Calculated properties

- Ag$_2$Ga$_3$Sn in Cmcm: r2SCAN 4d orbital population per Ag atom (occupied states) 9.7, DOS-weighted average of E − E$_F$ over occupied Ag 4d states -5.48 eV, 4s orbital population per Ga atom (occupied states) 1.3, DOS-weighted average of E − E$_F$ over occupied Ga 4s states -5.86 eV, 4p orbital population per Ga atom (occupied states) 2.1, DOS-weighted average of E − E$_F$ over occupied Ga 4p states -3.84 eV
- La$_3$BiSe$_6$ in Cmc2$_1$: r2SCAN+rVV10 4p orbital population per Se atom (occupied states) 4.6, normalized first moment of the occupied Se 4p projected density of states about the VBM -1.68 eV
- Hf4Zr3In in Immm: r2SCAN 5d orbital population per Hf atom (occupied states) 3.0, DOS-weighted average of E − E$_F$ over occupied Hf 5d states -1.50 eV, 4d orbital population per Zr atom (occupied states) 3.1, DOS-weighted average of E − E$_F$ over occupied Zr 4d states -1.47 eV, 5s orbital population per In atom (occupied states) 1.1, DOS-weighted average of E − E$_F$ over occupied In 5s states -6.25 eV
- Sr$_2$PdO$_3$ in Immm: r2SCAN 4d orbital population per Pd atom (occupied states) 8.6, normalized first moment of the occupied Pd 4d projected density of states about the VBM -2.66 eV, 2p orbital population per O atom (occupied states) 5.2, normalized first moment of the occupied O 2p projected density of states about the VBM -2.75 eV
- ScZrNiCu in F-43m: r2SCAN 3d orbital population per Cu atom (occupied states) 9.6, DOS-weighted average of E − E$_F$ over occupied Cu 3d states -3.57 eV
- CaCr$_4$S$_8$ in R-3m: r2SCAN 3d orbital population per Cr atom (occupied states) 4.7, DOS-weighted average of E − E$_F$ over occupied Cr 3d states -2.17 eV, 3p orbital population per S atom (occupied states) 4.7, DOS-weighted average of E − E$_F$ over occupied S 3p states -2.75 eV
- C$_{12}$H$_{26}$N$_8$O$_{10}$Pt in P-1: r2SCAN+rVV10 5d orbital population per Pt atom (occupied states) 8.5, normalized first moment of the occupied Pt 5d projected density of states about the VBM -0.87 eV, 2p orbital population per C atom (occupied states) 2.6, normalized first moment of the occupied C 2p projected density of states about the VBM -4.89 eV, 2p orbital population per O atom (occupied states) 4.6, normalized first moment of the occupied O 2p projected density of states about the VBM -3.77 eV
- Rb$_8$PaO$_6$ in R-3: r2SCAN+rVV10 4p orbital population per Rb atom (occupied states) 5.9, DOS-weighted average of E − E$_F$ over occupied Rb 4p states -11.73 eV, 6d orbital population per Pa atom (occupied states) 1.7, DOS-weighted average of E − E$_F$ over occupied Pa 6d states -2.68 eV, 5f orbital population per Pa atom (occupied states) 1.5, DOS-weighted average of E − E$_F$ over occupied Pa 5f states -1.76 eV
- RbCoVF6 in C2/c: r2SCAN+U 4p orbital population per Rb atom (occupied states) 6.0, normalized first moment of the occupied Rb 4p projected density of states about the VBM -10.64 eV, 3d orbital population per Co atom (occupied states) 7.1, normalized first moment of the occupied Co 3d projected density of states about the VBM -2.94 eV, 3d orbital population per V atom (occupied states) 2.9, normalized first moment of the occupied V 3d projected density of states about the VBM -2.59 eV
- La$_2$AgAl in Pmm2: r2SCAN 3p orbital population per Al atom (occupied states) 2.1, DOS-weighted average of E − E$_F$ over occupied Al 3p states -1.54 eV
- Ba$_3$MgGe$_2$O$_8$ in P-3m1: r2SCAN 2p orbital population per O atom (occupied states) 5.2, normalized first moment of the occupied O 2p projected density of states about the VBM -1.51 eV
- Tl3VSb3Se8 in R-3m: r2SCAN+rVV10 6s orbital population per Tl atom (occupied states) 1.8, DOS-weighted average of E − E$_F$ over occupied Tl 6s states -5.15 eV, 6p orbital population per Tl atom (occupied states) 1.0, 3d orbital population per V atom (occupied states) 3.7, DOS-weighted average of E − E$_F$ over occupied V 3d states -1.74 eV, 5s orbital population per Sb atom (occupied states) 1.9
- RbCr$_2$PaO$_8$ in C2/m: r2SCAN 4p orbital population per Rb atom (occupied states) 6.0, normalized first moment of the occupied Rb 4p projected density of states about the VBM -10.60 eV, 3d orbital population per Cr atom (occupied states) 3.9, normalized first moment of the occupied Cr 3d projected density of states about the VBM -5.07 eV, 6d orbital population per Pa atom (occupied states) 1.6, normalized first moment of the occupied Pa 6d projected density of states about the VBM -5.16 eV
- monoclinic C8H6CdClN3O3S in P21, monoclinic: r2SCAN+rVV10 2p orbital population per N atom (occupied states) 3.5, normalized first moment of the occupied N 2p projected density of states about the VBM -4.85 eV, 1s orbital population per H atom (occupied states) 0.7, normalized first moment of the occupied H 1s projected density of states about the VBM -5.88 eV, 3p orbital population per S atom (occupied states) 1.5, normalized first moment of the occupied S 3p projected density of states about the VBM -6.33 eV
- C$_9$H$_3$N$_3$ in P2$_1$: r2SCAN+rVV10 2p orbital population per C atom (occupied states) 2.7, normalized first moment of the occupied C 2p projected density of states about the VBM -4.34 eV, 1s orbital population per H atom (occupied states) 0.7, normalized first moment of the occupied H 1s projected density of states about the VBM -5.36 eV, 2p orbital population per N atom (occupied states) 3.5, normalized first moment of the occupied N 2p projected density of states about the VBM -2.18 eV
- CaZnBr4 in Cmcm: r2SCAN+rVV10 3d orbital population per Zn atom (occupied states) 10, normalized first moment of the occupied Zn 3d projected density of states about the VBM -5.70 eV, 4p orbital population per Br atom (occupied states) 5.7, normalized first moment of the occupied Br 4p projected density of states about the VBM -1.64 eV
- C10H13BrO4S in P-1: r2SCAN+rVV10 2p orbital population per C atom (occupied states) 2.8, normalized first moment of the occupied C 2p projected density of states about the VBM -4.63 eV, 1s orbital population per H atom (occupied states) 0.7, normalized first moment of the occupied H 1s projected density of states about the VBM -4.83 eV, 2p orbital population per O atom (occupied states) 4.6, normalized first moment of the occupied O 2p projected density of states about the VBM -3.37 eV
- magnesium telluride in P6$_3$/m: r2SCAN+rVV10 5s orbital population per Te atom (occupied states) 1.9, normalized first moment of the occupied Te 5s projected density of states about the VBM -9.81 eV, 5p orbital population per Te atom (occupied states) 5.3, normalized first moment of the occupied Te 5p projected density of states about the VBM -1.28 eV
- Rb$_8$I$_4$Br$_3$Cl in R-3m: r2SCAN+rVV10 4p orbital population per Rb atom (occupied states) 6.0, normalized first moment of the occupied Rb 4p projected density of states about the VBM -9.38 eV, 5p orbital population per I atom (occupied states) 5.7, normalized first moment of the occupied I 5p projected density of states about the VBM -0.43 eV, 4p orbital population per Br atom (occupied states) 5.8, normalized first moment of the occupied Br 4p projected density of states about the VBM -1.09 eV
- NaBaBS$_3$ in C2/m: r2SCAN 5p orbital population per Ba atom (occupied states) 6.0, normalized first moment of the occupied Ba 5p projected density of states about the VBM -12.28 eV, 2p orbital population per B atom (occupied states) 2.3, 3p orbital population per S atom (occupied states) 4.9, normalized first moment of the occupied S 3p projected density of states about the VBM -2.09 eV
- Ba$_3$InAlGe$_2$ in Imm2: r2SCAN 3p orbital population per Al atom (occupied states) 2.5, DOS-weighted average of E − E$_F$ over occupied Al 3p states -2.57 eV, 4s orbital population per Ge atom (occupied states) 1.5, DOS-weighted average of E − E$_F$ over occupied Ge 4s states -8.03 eV, 4p orbital population per Ge atom (occupied states) 3.7, DOS-weighted average of E − E$_F$ over occupied Ge 4p states -1.73 eV
- Y$_3$MgAu$_3$In$_2$ in Amm2: r2SCAN 4d orbital population per Y atom (occupied states) 2.1, DOS-weighted average of E − E$_F$ over occupied Y 4d states -2.28 eV, 5d orbital population per Au atom (occupied states) 9.6, DOS-weighted average of E − E$_F$ over occupied Au 5d states -5.13 eV, 5s orbital population per In atom (occupied states) 1.2, DOS-weighted average of E − E$_F$ over occupied In 5s states -5.87 eV
- K$_2$TlYCl$_6$ in P2$_1$/c: r2SCAN+rVV10 3p orbital population per K atom (occupied states) 6.0, normalized first moment of the occupied K 3p projected density of states about the VBM -11.76 eV, 6s orbital population per Tl atom (occupied states) 1.9, normalized first moment of the occupied Tl 6s projected density of states about the VBM -2.76 eV, 6p orbital population per Tl atom (occupied states) 0.7, 4d orbital population per Y atom (occupied states) 1.6
- TlFe(CO$_3$)$_2$ in R-3: r2SCAN+U 6s orbital population per Tl atom (occupied states) 1.9, normalized first moment of the occupied Tl 6s projected density of states about the VBM -2.28 eV, 6p orbital population per Tl atom (occupied states) 0.5, normalized first moment of the occupied Tl 6p projected density of states about the VBM -3.52 eV, 3d orbital population per Fe atom (occupied states) 5.6, normalized first moment of the occupied Fe 3d projected density of states about the VBM -6.00 eV
- Ag$_5$Au$_6$Bi in Immm: r2SCAN 6p orbital population per Bi atom (occupied states) 3.5, DOS-weighted average of E − E$_F$ over occupied Bi 6p states -3.87 eV
- La$_2$Ni$_3$CuGe$_4$ in P-4m2: r2SCAN 5d orbital population per La atom (occupied states) 2.3, DOS-weighted average of E − E$_F$ over occupied La 5d states -2.77 eV, 4f orbital population per La atom (occupied states) 0.2, DOS-weighted average of E − E$_F$ over occupied La 4f states -1.85 eV, 3d orbital population per Ni atom (occupied states) 8.9, DOS-weighted average of E − E$_F$ over occupied Ni 3d states -1.95 eV
- Rb$_4$Cd$_3$SnCl$_{12}$ in Im-3m: r2SCAN+rVV10 5p orbital population per Sn atom (occupied states) 1.4, 3p orbital population per Cl atom (occupied states) 5.7, normalized first moment of the occupied Cl 3p projected density of states about the VBM -3.04 eV
- La$_2$AuAl$_7$ in P4mm: r2SCAN 3p orbital population per Al atom (occupied states) 2.2, DOS-weighted average of E − E$_F$ over occupied Al 3p states -3.41 eV
- TiNbMoRh in P4mm: r2SCAN 3d orbital population per Ti atom (occupied states) 2.7, DOS-weighted average of E − E$_F$ over occupied Ti 3d states -2.05 eV, 4d orbital population per Nb atom (occupied states) 4.1, DOS-weighted average of E − E$_F$ over occupied Nb 4d states -2.70 eV, 4d orbital population per Mo atom (occupied states) 5.4, DOS-weighted average of E − E$_F$ over occupied Mo 4d states -2.09 eV
- Sr$_3$Pd$_2$Ag$_3$ in Cmcm: r2SCAN 4d orbital population per Pd atom (occupied states) 9.7, DOS-weighted average of E − E$_F$ over occupied Pd 4d states -2.30 eV, 4d orbital population per Ag atom (occupied states) 9.9, DOS-weighted average of E − E$_F$ over occupied Ag 4d states -4.87 eV
- weberite-type Sm$_3$TaO$_7$ in Cmcm: r2SCAN 5d orbital population per Sm atom (occupied states) 1.2, normalized first moment of the occupied Sm 5d projected density of states about the VBM -2.49 eV, 5d orbital population per Ta atom (occupied states) 2.3, normalized first moment of the occupied Ta 5d projected density of states about the VBM -3.90 eV, 2p orbital population per O atom (occupied states) 4.9, normalized first moment of the occupied O 2p projected density of states about the VBM -2.08 eV
- Hf3AsN in Cmcm: r2SCAN 5d orbital population per Hf atom (occupied states) 2.9, DOS-weighted average of E − E$_F$ over occupied Hf 5d states -2.85 eV, 4s orbital population per As atom (occupied states) 1.4, DOS-weighted average of E − E$_F$ over occupied As 4s states -12.62 eV, 4p orbital population per As atom (occupied states) 3.6, DOS-weighted average of E − E$_F$ over occupied As 4p states -4.69 eV